Al$_2$BFe$_6$ (P-62m) by DFT (r2SCAN) => volume of the conventional unit cell 103.7 Å³, number of formula units Z 1
F$_2$LiO$_2$Os (I4$_1$md) by r2SCANh => unit cell volume 250.3 Å³, number of formula units Z 4
AuNiSn$_8$ (C222) by DFT-PBEsol => unit-cell volume (Z = 2) 469.9 Å³
LiAlSi2As4 (I-4) by DFT (r2SCAN) => unit cell volume (Z = 2) 345.4 Å³
Ba$_3$S$_5$Sn (Pnma) by DFT (r2SCAN) => cell volume (Z = 4) 1066 Å³
Mo$_2$Rh$_9$V (P4/mmm) by DFT (r2SCAN) => unit cell volume 166.2 Å³, number of formula units Z 1
NaAlI4 (I-4) by DFT (r2SCAN) => cell volume 570.1 Å³, number of formula units Z 2
Mo$_2$O$_{11}$V$_2$ (P2$_1$/m) by DFT (r2SCAN) => cell volume V 379.2 Å³, number of formula units Z 2, volume per atom 12.64 Å³
CrF2 (P21/c) by SevenNet-0+D3(BJ) (machine-learned potential) (remark: doubtful: it relaxed to a cell whose proportions differ from the given one's by over 8%) => unit cell volume (6 atoms) 77.68 Å³
La5AlO9 (P3m1) by DFT-PBEsol => cell volume V 227.8 Å³, number of atoms in the cell 15
ZrNi2Sb (Fm-3m) by DFT (LDA) => volume of the unit cell 236.9 Å³, number of atoms in the cell 16
Na3CaNiGe (P4/nmm) by DFT (r2SCAN) => unit cell volume 340.3 Å³, number of formula units Z 2
Rh$_2$ZnZr (Fm-3m) by PET-OMAD-S (machine-learned potential) => conventional cell volume 240.4 Å³, number of formula units Z 4
CaGaPt$_2$Sr (Imm2) by PET-MAD-S 1.6 (machine-learned potential) => unit cell volume (Z = 2) 224.6 Å³, volume per atom 22.46 Å³
As$_2$RbS$_4$ (P-1) by r2SCAN+rVV10 => cell volume 348.0 Å³, number of atoms in the cell 14, volume per atom 24.86 Å³
In2GaScN4 (I-4) by DFT-PBE => unit cell volume 232.3 Å³, number of formula units Z 2